First-principles data

Compound  Symmetry  Functional  Unit cell volume (64 atoms) [Å³]
tetragonal NaYTe₄O₁₀  #133  vdW-DF-cx  1071